## monoclinic Ba₂Ir₂Al (C2/c, No. 15)
r²SCAN results
unit cell volume (Z = 4): 501.4 Å³

## monoclinic Cu₃AgCd₂Si₂Se₈ (C2, No. 5)
PET-OMAD-S (machine-learned potential) results
unit cell volume (32 atoms): 723.6 Å³
volume per atom: 22.61 Å³

## trigonal In₂AlP₂As (P3m1, No. 156)
PBEsol results
unit cell volume: 146.9 Å³
number of formula units Z: 1

## orthorhombic SrCu₂SiSe₄ (Ama2, No. 40)
HSE06 results
unit cell volume: 793.9 Å³
number of formula units Z: 4
volume per atom: 24.81 Å³

## NbRuMo4 (P3m1)
HSE06 results
unit cell volume: 92.51 Å³
number of formula units Z: 1

## orthorhombic ordered Sn₀.₁₂₅Si₀.₃₇₅Ge₀.₅ (Pmm2, No. 25)
PBE results
unit cell volume (8 atoms): 190.2 Å³

## trigonal BeMoSe₂S (P3m1, No. 156)
HSE06+D3 results
unit cell volume (5 atoms): 86.60 Å³

## orthorhombic MgNi₂Sn₂ (Pmmn, No. 59)
r²SCAN results
unit cell volume (10 atoms): 171.9 Å³

## cubic AlYMg₂ (Fm-3m, No. 225)
PET-OMAD-S (machine-learned potential) results
unit cell volume (16 atoms): 346.7 Å³

## monoclinic KRhSe₂ (C2/m, No. 12)
r²SCAN results
unit cell volume (Z = 2): 184.7 Å³
volume per atom: 23.09 Å³

## orthorhombic Ca₂PtO₄ (Cmmm, No. 65)
MACE-MPA-0 (machine-learned potential) results
unit cell volume: 204.4 Å³
number of formula units Z: 2

## CdO (P63/m)
PBEsol results
unit cell volume: 232.7 Å³
number of atoms in the cell: 12